Computed values

alpha′-Ag3In, (001)-plane biaxial strain: -1.5%; PBEsol (remark: doubtful: the k-mesh, or the interpolation on it, may be too coarse); lowest q = 0 optical phonon frequency ν_opt (minus sign if imaginary): 90.40 1/cm; phonon resistivity ρ_ph perpendicular to c at T = 300 K: 5.311 μΩ·cm; c-axis resistivity due to electron-phonon scattering at 300 K: 5.069 μΩ·cm; electron-phonon coupling parameter: 0.315; conduction-electron mean free path at 300 K: 18.32 nm